Within PET-OMat-S (machine-learned potential), VCuTe2 in P21/m is found to have a cell volume (Z = 2) of 184.6 Å³.
KBi in P4/mmm was studied in r2SCAN+rVV10, where its volume of the unit cell equals 66.12 Å³ and its number of formula units Z equals 1.
Sc4C2SbHF in R3m was studied in r2SCAN, where its conventional cell volume (hexagonal axes) equals 388.3 Å³ and its number of atoms in the cell equals 27.
Within PBE+U, Sr4ZrMn3O12 in Cmmm is found to have a cell volume V (40 atoms) of 499.2 Å³ and a volume per atom of 12.48 Å³.
Bi2O2Se in I4/mmm was studied in CHGNet 0.3.0 (machine-learned potential), where its conventional cell volume (Z = 2) equals 192.2 Å³.
ThCr2Si2-type KNi2Se2 in I4/mmm was studied in r2SCAN, where its volume of the conventional unit cell (Z = 2) equals 201.7 Å³.
Ag10NiPdSn4 in Fmm2 was studied in LDA, where its unit-cell volume (64 atoms) equals 1079 Å³ and its volume per atom equals 16.86 Å³.
Within SevenNet-0 (machine-learned potential), W is found to have a unit-cell volume of 32.46 Å³ and a number of atoms in the cell of 2.
Within r2SCAN+rVV10, KNa4Cl5 in R-3m is found to have a unit cell volume (hexagonal axes) of 694.2 Å³ and a number of formula units Z of 3.
Within PBEsol, Ag2PbSnO4 in P-6m2 is found to have a cell volume V (8 atoms) of 131.6 Å³ and a volume per atom of 16.44 Å³.
Pd3PtZn2 in P4/mmm was studied in HSEsol, where its unit cell volume (6 atoms) equals 83.57 Å³.
Within LDA, YInF6 in R-3 (remark: doubtful: it relaxed to a cell whose proportions differ from the given one's by over 8%) is found to have a conventional cell volume (hexagonal axes) of 332.5 Å³ and a number of atoms in the cell of 24.